First-principles data

tetragonal Bi2InO6 [P42/mnm], element: O by r²SCAN, with a core hole -> mean O 1s core-level binding energy from core-hole calculations 528.64 eV, site-to-site spread in O 1s binding energy (max − min) 0.04 eV